DFT results

formula & space group & theory & volume of the unit cell (12 atoms) [Å³] \\
\hline
Os2B3C & Pmn2_1, #31 & PBE & 109.6 \\